With r²SCAN, we obtain for AgVO3 in P21/m a ΔEf of -1.80 eV/atom.